Compound; Space group; Case; Theory; Volume that one added H atom takes up [Å³]; Change of the cell's net moment with one H atom added [μB]
NbGe; P2_13; H interstitial defect (H_i); r²SCAN; 1.5; 0.00